First-principles data

We ran r2SCAN+rVV10 on the Pb(111)/HfN(110) interface and found that its interfacial work of separation is 1.93 J m⁻², its W_ad (capped at 2γ_metal) is 0.931 J m⁻², its wetting angle θ is 0 degrees and its interfacial separation is 2.54 Å.
We ran r2SCAN+rVV10 on the In(101)/LiGaO2(100) interface and found that its interfacial separation is 2.36 Å.
When TeF4 (space group P2_12_12_1, orthorhombic) is calculated with r2SCAN+rVV10 and r2SCAN (remark: signs depend on the cell's orientation), the piezoelectric strain coefficient d14 is 1.0 pC/N, the piezoelectric strain coefficient d25 is 33.2 pC/N and the piezoelectric strain coefficient d36 is 7.5 pC/N.
When the (11-20) surface of Ni2CuAl4 (space group R3m) (4.1 Å film) is calculated with DFT-r2SCAN, the computed band-gap energy is 0.00 eV.